Calculated properties

With r²SCAN+rVV10, we obtain for the cesium mercury scandium selenide CsHgScSe3 (Cmcm, orthorhombic) an electrons per atom (filled shells, Cs 5p) of 6.0, a band centre from the valence band top (filled shells, Cs 5p) of -8.53 eV, an electrons per atom (filled shells, Hg 5d) of 9.9, a band centre from the valence band top (filled shells, Hg 5d) of -6.99 eV, an electrons per atom (filled shells, Sc 3d) of 1.6 and an electrons per atom (filled shells, Se 4p) of 4.9. With r²SCAN with HSE06 band edges, we obtain for PbW in contact with ZrO2 (remark: a learned potential made the glass; doubtful) a hole barrier of 3.70 eV.